Simulation summary

Crystal  Space group  Functional  Unit-cell volume (8 atoms) [Å³]
alpha-tungstia  P4/nmm  PBEsol  111.5